DFT results

| Formula | Space group | Functional | Theoretical maximum energy product [kJ/m³] | μ₀M_spin [T] |
|---|---|---|---|---|
| vanadium digermanide | Fddd, No. 70 | r²SCAN + spin-orbit coupling | 9 | 0.21 |